Calculated properties

[SevenNet-0 (machine-learned potential)] UCuP2 (#129): shear modulus (Hill average) = 39.33 GPa, Young's modulus (Hill average) = 104.5 GPa, elastic constant C11 = 177.6 GPa, elastic constant C12 = 80.45 GPa, elastic constant C13 = 76.68 GPa, elastic constant C33 = 114.0 GPa
[PBEsol] CrGaF6 (#148): shear modulus (Hill average) = 43.71 GPa, Young's modulus (Hill average) = 95.72 GPa, elastic constant C11 = 83.74 GPa, elastic constant C12 = -16.30 GPa, elastic constant C13 = 36.32 GPa, elastic constant C33 = 125.9 GPa
[PET-OMAD-S (machine-learned potential)] TiSiC2 (#160), R3m ordering, 38% unlike pairs: shear modulus (Hill average) = 70.85 GPa, Young's modulus (Hill average) = 187.9 GPa, elastic constant C11 = 322.3 GPa, elastic constant C12 = 107.2 GPa, elastic constant C13 = 102.9 GPa, elastic constant C33 = 354.1 GPa
[SevenNet-0 (machine-learned potential)] Sr4PbSeI2 (#10) (remark: doubtful: it relaxed to a cell whose proportions differ from the given one's by over 8%): shear modulus (Hill average) = 7.31 GPa, Young's modulus (Hill average) = 19.49 GPa, Poisson's ratio (Hill average) = 0.333, longitudinal speed of sound in a polycrystal = 2.480 km/s, transverse speed of sound in a polycrystal = 1.240 km/s, elastic Debye temperature = 122.3 K
[SevenNet-0 (machine-learned potential)] RbKMg2BiSb (#39): shear modulus (Hill average) = 9.27 GPa, Young's modulus (Hill average) = 23.53 GPa, highest zone-centre vibration of the computed cell = 217.4 cm⁻¹, energy relative to the Imm2 order = -0.641 meV/atom, Poisson's ratio (Hill average) = 0.270, longitudinal speed of sound in a polycrystal = 2.740 km/s
[SevenNet-l3i5 (machine-learned potential)] In2Al4As5P (#156), with the lattice vectors of Ga2Al4As5P: shear modulus (Hill average) = 24.31 GPa, Young's modulus (Hill average) = 66.35 GPa, elastic constant C11 = 117.9 GPa, elastic constant C12 = 68.04 GPa, elastic constant C13 = 56.93 GPa, elastic constant C33 = 136.8 GPa
[PBEsol] KYTe2 (#166): shear modulus (Hill average) = 18.29 GPa, Young's modulus (Hill average) = 45.62 GPa, elastic constant C11 = 58.47 GPa, elastic constant C12 = 15.90 GPa, elastic constant C13 = 18.75 GPa, elastic constant C33 = 47.28 GPa
[MACE-MPA-0 (machine-learned potential)] Zr3Ir2NiZnAl2 (#38): shear modulus (Hill average) = 52.14 GPa, Young's modulus (Hill average) = 139.2 GPa, Poisson's ratio (Hill average) = 0.335, longitudinal speed of sound in a polycrystal = 4.795 km/s, transverse speed of sound in a polycrystal = 2.386 km/s, elastic Debye temperature = 311.0 K